DFT results

Compound & Space group & Theory & Result \\
\hline
Hg$_4$TeSe$_3$ & P-43m, #215 & DFT-PBE & conventional cell volume 260.5 Å³; number of formula units Z 1 \\
Ge3Si & P-4m2 & DFT-PBEsol & conventional cell volume (4 atoms) 88.71 Å³; volume per atom 22.18 Å³ \\
CuAgZr$_4$ & C2/m, #12 & DFT-PBEsol & conventional cell volume (12 atoms) 236.2 Å³; volume per atom 19.68 Å³ \\
GaAl7N4As4 & R3m & DFT-HSE06 & conventional cell volume (hexagonal axes) 769.5 Å³; number of formula units Z 3 \\